With DFT (r2SCAN), we obtain for KMn2ScS4 (P-3m1) a density of 3.00 g/cm³, an energy above competing phases of 24 meV/atom and a cohesive energy of 4.45 eV/atom.